First-principles data

CaZn2N2 (P-3m1) / r²SCAN / B/G ratio: 1.50 / speed of sound (longitudinal): 6.88 km/s / shear wave velocity: 4.09 km/s / Debye sound velocity vD: 4.53 km/s / TD: 585 K / lower limit of lattice thermal conductivity: 1.6 W/m-K
P substituting for Si at the interface between CaF2 and the Si(111) substrate, 1.95 x 10^14 cm^-2 / r²SCAN (remark: an idealized interface; this method failed its lab check) / E(Si site, interior of Si) − E(main interface site): 0.33 eV / energy at the substitutional site in the sixth Si atomic layer relative to the main interface site: 0.32 eV / energy difference ΔE (substitutional site in the 3rd Si atomic plane minus main interfacial site): 0.36 eV / energy difference ΔE (substitutional site in the 2nd Si atomic plane minus main interfacial site): 0.43 eV / relative energy when substituting for Si in the first Si atomic layer (main interface site = 0): 0.00 eV
LaMnAlGe2 (I-4m2) / r²SCAN / mean Bader charge on lanthanum atoms: 1.42 e / mean Bader charge on manganese atoms: 0.40 e / mean Bader charge on aluminum atoms: 1.47 e / mean Bader charge on germanium atoms: -1.65 e
tetragonal PbTiO3, shear strain of +2.4% between the [100] and [001] directions / PBE0-1/3 / theoretical VBM–CBM gap: 4.36 eV
triclinic Li2Sc2Ti3RuO12 (P1) / SevenNet-l3i5 (machine-learned potential) / formation enthalpy: -2.70 eV per atom
orthorhombic Cs2PtTeSe (Imm2) / r2SCAN+rVV10 / theoretical minimum direct band gap with spin-orbit coupling: 1.64 eV
Sr2Au3Zn6 (P-62m) / r²SCAN / dNN(Zn–Zn): 2.52 angstrom / distance between the nearest gold and zinc atoms: 2.63 angstrom / distance between the nearest strontium and gold atoms: 3.23 angstrom
monoclinic Cs2BaZn2Se3S (Cm) / r2SCAN+rVV10 / theoretical minimum vertical band gap: 2.118 eV
cubic Ti-Mn-Fe compound TiMnFe4 (F-43m) / WC / net spin moment: 1.69 μ_B/atom
TaAgZn2 (P4/mmm) / r²SCAN (remark: metallic, and in good metals electrons carry most of the heat) / B/G ratio: 2.40 / speed of sound (longitudinal): 4.37 km/s / shear wave velocity: 2.26 km/s / Debye sound velocity vD: 2.53 km/s / TD: 301 K / lower limit of lattice thermal conductivity: 0.79 W/m-K
monoclinic C12H17IO3 (P21) / r2SCAN+rVV10 / energy above the hull (EAH): 152 meV atom⁻¹ / E_coh: 4.56 eV per atom / ρ: 1.76 g/cm^3 / formation energy with SOC: -0.253 eV per atom
orthorhombic Ca2Ir4PtB4 (calcium iridium platinum boride) (Fmmm) / r²SCAN / bulk modulus: 196 GPa
monoclinic Pt-Ga-Bi compound Pt2GaBi (P21/m) / r²SCAN / theoretical VBM–CBM gap: 0.00 eV
orthorhombic Mg-Ag compound MgAg2 (Cmcm) / r²SCAN / mean Bader charge on magnesium atoms: 1.55 e / mean Bader charge on silver atoms: -0.78 e
rhombohedral CdHg3S2Te2 (R3m), uniaxially strained by +2% along [1-100], zero transverse strain / MS-PBEl / strain energy per atom: 2.108 meV atom⁻¹ / applied uniaxial stress (σ > 0 for tension): 1.217 GPa
monoclinic AgCuF4 (silver copper fluoride) (C2/c) / r2SCAN+U / net spin moment: 0.00 μ_B/atom
orthorhombic GaTaO4 (gallium tantalum oxide) (Pna21) / r²SCAN / bulk modulus: 215 GPa
face-centered cubic palladium(111) grown on rhombohedral magnesium titanate (0001) / r2SCAN+rVV10 / closest atomic contact across the interface: 2.41 angstrom / interfacial dipole energy: 1.10 eV
cubic Li2Mg2P3O9N (P213), C(O) center, on the 12b lattice site at -0.01, 0.63, 0.1 / HSE06 / (+1/+2) double donor level above the valence band: 2.43 eV / (+1/+2) double donor level below the conduction band: 5.03 eV / (0/+1) donor level above the valence band: 3.16 eV / (0/+1) donor level below the conduction band: 4.30 eV / (-1/0) acceptor level above the valence band: 4.31 eV / (-1/0) acceptor level below the conduction band: 3.14 eV
monoclinic LuFCl2 (C2/c), at p = 4 GPa / DSH / theoretical minimum vertical band gap: 7.975 eV
K3PuO4(OH)2·2H2O (P21/c) / r2SCAN+U / distance between the nearest oxygen and hydrogen atoms: 0.97 angstrom / distance between the nearest plutonium and oxygen atoms: 1.86 angstrom / distance between the nearest potassium and oxygen atoms: 2.70 angstrom
C10H6Cl6HgN2 (P-4b2) / r2SCAN+rVV10 / energy above the hull (EAH): 241 meV atom⁻¹ / E_coh: 4.53 eV per atom / ρ: 2.55 g/cm^3 / formation energy with SOC: -0.154 eV per atom
monoclinic Ca2LaFe2GaO8 (Pm) / r2SCAN+U / conduction-band effective mass: 17.00 mₑ
Cu2GaSi (P4/mmm) / WC / average DOS within approximately ±0.2 eV of the Fermi level: 0.336 states/eV per atom
TlHoTe2 (R-3m) / r2SCAN+rVV10 shifted to the HSE06 gap (remark: 4f levels left out) / theoretical onset energy in excess of the band gap Eg: 1.54 eV / photon energy at which the direct absorption coefficient reaches 10 μm⁻¹: 2.99 eV / direct absorption coefficient at 589 nm: 0.0097 per μm / η_max of an ideal 0.5 μm thick solar cell (direct transitions only): 3.9 %
tetragonal Li2YTa2O7 (lithium yttrium tantalum oxide) (I4/mmm), (103) facet / r²SCAN / surface energy per unit area: 0.66 J/m2
amorphous Ta0.8Y0.2O2.3 on GaN / r2SCAN with hybrid band edges (remark: a learned potential made the glass) / valence band discontinuity (barrier for holes from GaN into Ta0.8Y0.2O2.3): 1.093 eV
CH3F (P21/c), at 2 GPa / G0W0+BSE / exciton binding energy (lowest direct state): 3.171 eV / optical gap (lowest bright exciton): 10.38 eV / real part of the complex refractive index at 589 nm with excitonic effects: 1.456
CaBe2As2 (P-3m1), (10-12) surface, ending in As over Be, from the bulk band edges / r²SCAN / surface electron affinity: 3.38 eV
hexagonal Sr2Au6Ge3 (strontium gold germanide) (P-62m) / r²SCAN / absolute value of the nuclear quadrupole coupling constant of germanium: 7.23 MHz / maximum germanium nuclear quadrupole resonance (NQR) frequency: 1.19 MHz
monoclinic Ta-Nb-W compound Ta6NbW2 (C2/m) / r²SCAN / density of states at the Fermi level with spin-orbit coupling: 0.99 per eV per atom / E_coh with spin-orbit coupling: 7.45 eV per atom
orthorhombic Fe-Al compound FeAl2 (Fddd), (001) facet, terminated by FeAl2 over FeAl2 / r²SCAN / on-site magnetic moment μ of the outermost Fe atoms: 2.42 μB